DFT results

We ran DFT-r2SCAN on MgMn4CoNi4 (P4/m) and found that its net magnetic moment is 19.0 μB per formula unit.
When KGeH3 (P21/m) is calculated with DFT-r2SCAN, the net magnetic moment is 0.00 μB per formula unit.
When CuMoO4 (C2/c) is calculated with TASK, the net magnetic moment is 1.00 μB per formula unit.
When Nb5Si2 (P-1) is calculated with DFT-r2SCAN, the net magnetic moment is 0.00 μB per formula unit.
When Rb5Ti8O18 (Pm) is calculated with DFT-r2SCAN (remark: the magnetic order is undecided), the net magnetic moment is 0.27 μB per formula unit.
We ran DFT-r2SCAN on Co8Sn (I4/mmm) and found that its net magnetic moment is 14.07 μB per formula unit.
When Co2Ni3Pt2 (C2/m) is calculated with DFT-r2SCAN, the net magnetic moment is 6.97 μB per formula unit.
When CuV2O6 (P-1) is calculated with DFT-r2SCAN, the net magnetic moment is 1.00 μB per formula unit.